First-principles data

Calculations on a disordered solid solution of Cu2HgGe0.467Sn0.533S4 (I-42m) with r²SCAN yield a ΔE_f of -0.38 eV per atom.

Calculations on PdRa2H6 (Cmce) with r²SCAN yield a ΔE_f of -0.51 eV per atom.

Calculations on CaEuO2H2Br2 (P3m1) with r²SCAN yield a ΔE_f of -2.16 eV per atom.

Calculations on GeGaAsS (P3m1) with rev-vdW-DF2 yield a ΔE_f of -0.35 eV per atom.

With r2SCAN+rVV10, we obtain for ThSrNa2Se4 (P2/m) a ΔE_f of -1.89 eV per atom.

Calculations on Pd2CoHf (P4/mmm) with r²SCAN yield a ΔE_f of -0.53 eV per atom.

Calculations on C2H2BNF4 (P2_1) with r2SCAN+rVV10 yield a ΔE_f of -1.41 eV per atom.

Calculations on UCrAlO6 (P-31c) with r2SCAN+U yield a ΔE_f of -3.00 eV per atom.

With LDA, we obtain for Sc2O (P-3m1) (remark: doubtful: it includes the strain energy of another functional's geometry) a ΔE_f of -2.22 eV per atom.

Calculations on CdCs2Ge3Se8 (P2_12_12_1) with HSE06+D3 yield a ΔE_f of -0.74 eV per atom.

With r2SCAN+rVV10, we obtain for Pb3Bi2Po2S4 (R-3m) a ΔE_f of -0.48 eV per atom.

With r²SCAN, we obtain for Cd2CaTl3F9 (P-3m1) a ΔE_f of -2.59 eV per atom.

Calculations on In4PAs2Sb (P-42m) with HSE06 (remark: doubtful: it includes the strain energy of another functional's geometry) yield a ΔE_f of -0.29 eV per atom.

With SevenNet-0 (machine-learned potential), we obtain for Pd5AuAs (P4/mmm) a ΔE_f of -0.27 eV per atom.

Calculations on BiHf4AsP2 (P-6m2) with PBEsol yield a ΔE_f of -1.07 eV per atom.

Calculations on Pt5AgSi (P4/mmm) with PBEsol yield a ΔE_f of -0.29 eV per atom.

With r2SCAN+rVV10, we obtain for C38H8F20Mo2N2O8 (P-1) a ΔE_f of -0.69 eV per atom.

Calculations on Ti4CN (I-4m2) with r²SCAN yield a ΔE_f of -1.11 eV per atom.

Calculations on BeLiKF4 (P6_3) with r²SCAN yield a ΔE_f of -3.33 eV per atom.

Calculations on C12H32Au2Cl8N2O6 (P-1) with r2SCAN+rVV10 yield a ΔE_f of -0.46 eV per atom.

With HSE06, we obtain for SnPt5Sb (P4/mmm) a ΔE_f of -0.49 eV per atom.

Calculations on RhHfGe2 (Pbam) with r²SCAN yield a ΔE_f of -0.65 eV per atom.

With RPA@r2SCAN, we obtain for Ru3CoW (Cm) a ΔE_f of 0.09 eV per atom.

Calculations on CaMg5In6 (Immm) with r²SCAN yield a ΔE_f of -0.21 eV per atom.